With HSE, we obtain for tetragonal NbZnPt2 (P4/mmm) a lowest zone-center optical phonon frequency (negative if imaginary) of 30.08 1/cm. Calculations on LiPuVF6 (P-31c) with HSE yield a maximum absolute local magnetic moment on Pu (atomic-sphere integration) of 4.42 μ_B and a maximum absolute local magnetic moment on V (atomic-sphere integration) of 2.26 μ_B.